With r2SCAN+rVV10 with HSE06 band edges, we obtain for the WSeS/SnS2 vdW heterojunction a conduction band discontinuity ΔEc (positive if higher in the top layer) of 0.906 eV.
With r2SCAN+rVV10 with HSE06 band edges, we obtain for the MoSSe/In2Se3-tet vdW heterojunction a conduction band discontinuity ΔEc (positive if higher in the top layer) of 0.342 eV.
Calculations on the MgBr2/CdPSe3 vdW heterojunction with r2SCAN+rVV10 with HSE06 band edges yield a conduction band discontinuity ΔEc (positive if higher in the top layer) of 1.70 eV.
With r2SCAN+rVV10 with HSE06 band edges, we obtain for SnSe on GaS a conduction band discontinuity ΔEc (positive if higher in the top layer) of 0.342 eV.
With r2SCAN+rVV10 with HSE06 band edges, we obtain for CdBr2 on BiOBr a conduction band discontinuity ΔEc (positive if higher in the top layer) of 1.30 eV.
Calculations on Mo0.75W0.25S2 on HfSSe with r2SCAN+rVV10 with HSE06 band edges yield a conduction band discontinuity ΔEc (positive if higher in the top layer) of 0.689 eV.
Calculations on the LaOBr/PtSeTe vdW heterojunction with r2SCAN+rVV10 with HSE06 band edges yield a conduction band discontinuity ΔEc (positive if higher in the top layer) of 1.27 eV.
With r2SCAN+rVV10 with HSE06 band edges, we obtain for the PtTeSe/Sb2Te3 vdW heterojunction a conduction band discontinuity ΔEc (positive if higher in the top layer) of 0.095 eV.
Calculations on the HfS2/PtO2 vdW heterojunction with r2SCAN+rVV10 with HSE06 band edges yield a conduction band discontinuity ΔEc (positive if higher in the top layer) of -0.107 eV.
Calculations on the SnS/MoTe2 vdW heterojunction with r2SCAN+rVV10 with HSE06 band edges yield a conduction band discontinuity ΔEc (positive if higher in the top layer) of 0.741 eV.